Simulation summary

## AgSi$_{2}$SrZn in I$\bar{4}$m2
HSE06 results
unit cell volume (10 atoms): 197.7 Å³
volume per atom: 19.77 Å³

## ZrAgIn in F-43m
r2SCAN results
unit cell volume (12 atoms): 271.0 Å³
volume per atom: 22.58 Å³